Computed values

DFT (PBEsol) gives the (101) surface of Mo2Ni intermetallic (#140) (5.5 Å film) a mean density of states in a window of roughly ±0.2 eV centred on E_F of 1.121 states/eV per atom.

r2SCAN+rVV10 gives P6/mmm BaAg5 (11-21) with a Pm-3m TbZn (110) overlayer a work of separation per unit area of 1.79 J/m², a d_min (film–substrate) of 2.48 Å and a Φ(TbZn) − Φ(BaAg5) of 0.32 eV.

HSE06 hybrid DFT gives TaIrCuIn (F-43m) a theoretical energy band gap of 0.72 eV.

r2SCAN+rVV10 predicts that elemental selenium (#154) has a mean Bader effective charge Q_B of Se of 0.00 e.

r2SCAN meta-GGA predicts that MgTi2Pt3 intermetallic (#123) has a magnetic moment of 0.00 μ_B/atom.

HSE12s predicts that MoRuAu intermetallic (#107) has a wavenumber of the lowest-lying optical phonon at the Brillouin zone centre (negative if imaginary) of 127.2 1/cm.

HSE06+SOC predicts that holes in the valence band of Pd2Ni2Ti2ZrAs4 (#6) has a Seebeck coefficient at room temperature and a carrier concentration of 1e+18 cm⁻³ of -3 μV/K, a Seebeck coefficient at room temperature and a carrier concentration of 1e+19 cm⁻³ of -2 μV/K, a Seebeck coefficient at room temperature and a carrier concentration of 1e+20 cm⁻³ of 7 μV/K and a Seebeck coefficient at room temperature and a carrier concentration of 1e+21 cm⁻³ of 35 μV/K.

PET-MAD, harmonic, on a structure that the potential relaxed and DFT didn't predicts that YAu3P2 (yttrium gold phosphide) (#12) has a lowest Γ-point optical phonon frequency from a machine-learned potential (negative if imaginary) of 54 1/cm, a ML-potential frequency of the top Gamma-point phonon excluding the LO shift of 325 1/cm, a lowest vibrational wavenumber among modes that double the unit cell (machine-learned force field, negative when imaginary) of 19 1/cm, a most negative phonon frequency (MLIP, 0 if no imaginary modes) of 0 1/cm, a maximum phonon frequency (machine-learning potential) of 344 1/cm and a mean phonon frequency ⟨ω⟩ (MLIP) of 152 1/cm.

r2SCAN meta-GGA gives Zr6N (zirconium nitride) (#162) an average Bader volume per Zr atom of 22.2 Å^3 and an average Bader volume per N atom of 11.9 Å^3.

r2SCAN with HSE06 band edges predicts that a magnesium-for-lithium substitution in Li4SeO5 (#15) (site 8f at 0.2 0.34 0.15, in the growth that favours it most) has a midgap formation energy of 1.05 eV.

r2SCAN meta-GGA predicts that CoTa3Ge2C (#227) has a bulk modulus K of 227 GPa.

r2SCAN+rVV10 with HSE06 band edges predicts that a barium-for-cesium substitution in Cs2LiScCl6 (cesium lithium scandium chloride) (#166) (site 6c at 0 0 0.13) (remark: further charges may be stable) has a ZPL (h⁺ capture at q = 0) of 4.24 eV, a relaxation energy for hole capture in charge state 0 of 0.82 eV, a mean phonon energy of the q → q + 1 hole-capture transition with q = 0 of 35 meV, a HR factor S, lower limit (h⁺ capture, charge state 0) of 23.6, a classical hole capture barrier (q = 0) of 3.54 eV and a luminescence peak if a centre of charge 0 captures a hole radiatively of 3.41 eV.

r2SCAN meta-GGA predicts that CuAgZn6 intermetallic (#123) has a Cu 3d orbital occupancy per atom of 9.8, a mean energy of the filled copper 3d states measured from the Fermi level of -3.80 eV, an Ag 4d orbital occupancy per atom of 9.8, a mean energy of the filled silver 4d states measured from the Fermi level of -5.74 eV, a Zn 3d orbital occupancy per atom of 10 and a mean energy of the filled zinc 3d states measured from the Fermi level of -8.15 eV.

r2SCAN+SOC gives Tl2SiSe3 (P-1) an intrinsic thermopower at 900 K of -120 μV/K.

DFT-LDA predicts that CaAgSb (P63mc) has an elastic stiffness coefficient c44 of 42.06 GPa, a ν_H of 0.270, a longitudinal sound speed in the polycrystalline material of 4.199 km s⁻¹, a v_t (polycrystal) of 2.357 km s⁻¹ and a Θ_D (elastic) of 274.5 K.

r2SCAN+U predicts that ferric niobate (#12) has a bulk/shear modulus ratio of 2.88, a longitudinal wave velocity of 7.51 km s⁻¹, a S-wave velocity V_S of 3.65 km s⁻¹, a Debye velocity of 4.11 km s⁻¹, a θ_D of 522 K and a κ_ph,min of 1.5 W/mK.